According to r2SCAN, tetragonal Ta5Tc3 in No. 123 has a resistivity × MFP, worst axis of 22.5 ×10⁻¹⁶ Ω m².
According to r2SCAN, trigonal Ni2PtSn6 in No. 162 has a resistivity × MFP, worst axis of 16.3 ×10⁻¹⁶ Ω m².